Simulation summary

tetragonal MnKSb in P4/nmm
functional: r2SCAN+rVV10
Cv (T = 50 K): 31.2 J/(mol K)
Cv (T = 100 K): 57.0 J/(mol K)
Cv (T = 200 K): 69.6 J/(mol K)
Cv (T = 298 K): 72.3 J/(mol K)
Cv (T = 600 K): 74.1 J/(mol K)
Cv (T = 1000 K): 74.7 J/(mol K)

tetragonal Cr5WV4 in P4/mmm
functional: r2SCAN
formation energy relative to the convex hull: 63 meV/atom
E_coh per atom: 4.37 eV/atom
DOS at EF: 0.79 per eV per atom
bare electronic specific heat coefficient γ: 18.7 mJ/(mol K²)
density ρ: 8.36 g/cm3
DFT+SOC formation energy: 0.045 eV/atom

anatase titania (TiO2) in I4_1/amd
functional: a learned potential, harmonic, at constant volume, without any electrons' part, on a structure that the potential relaxed and DFT didn't
lattice specific heat Cv at 298 K (harmonic phonons, ML potential): 54.6 J/(mol K)
measured: heat capacity 55.3 J/(mol K) (anatase, 298.15 K)

tetragonal MoSiSb in I4mm
functional: PBEsol+DMFT
linear specific heat coefficient γ: 3.675 mJ/(mol K²)

orthorhombic Zn6Ti5Zr in Immm
functional: r2SCAN
formation energy relative to the convex hull: 38 meV/atom
E_coh per atom: 3.40 eV/atom
DOS at EF: 0.27 per eV per atom
bare electronic specific heat coefficient γ: 7.6 mJ/(mol K²)
density ρ: 6.33 g/cm3

zircon-type YAsO4 in I41/amd
functional: r2SCAN
Cv (T = 50 K): 15.0 J/(mol K)
Cv (T = 100 K): 47.4 J/(mol K)
Cv (T = 200 K): 88.2 J/(mol K)
Cv (T = 298 K): 109.8 J/(mol K)
Cv (T = 600 K): 135.6 J/(mol K)
Cv (T = 1000 K): 144.0 J/(mol K)
measured: heat capacity 120.75 J/(mol K) (single crystal, 298.15 K)

AuZn in which Pd and Bi respectively replace 4 of 10 Au and 5 of 10 Zn atoms
functional: r2SCAN
remark: it fails the test of stability
relative volume change upon formation from the pure elements: -5.65 %
heat of formation: -0.191 eV/atom
E_hull (compound itself excluded from the hull): 0.081 eV/atom

cubic lanthanum titanium trioxide (LaTiO3)
functional: r2SCAN
formation energy relative to the convex hull: 42 meV/atom
E_coh per atom: 6.91 eV/atom
DOS at EF: 0.41 per eV per atom
bare electronic specific heat coefficient γ: 4.85 mJ/(mol K²)
density ρ: 6.41 g/cm3